First-principles data

LiNbO3-type ZnTiO3 [R3c]; DFT (r2SCAN); electron self-trapping energy: 0.46 eV; depth of the self-trapped electron's level: 1.22 eV
monoclinic GeAs [C2/m]; r2SCAN+rVV10 (remark: no self-trapped carrier was found); electron self-trapping energy: 0.00 eV; self-trapping energy of an electron on a metal or metalloid: 0.00 eV
CsNaTeOF6 [Cmc21]; DFT (r2SCAN); electron self-trapping energy: 1.60 eV; depth of the self-trapped electron's level: 3.67 eV; self-trapping energy of an electron on a metal or metalloid: 1.60 eV